First-principles data

r²SCAN gives NbV5C4 in P4/m a conventional cell volume of 97.97 Å³ and a number of atoms in the cell of 10.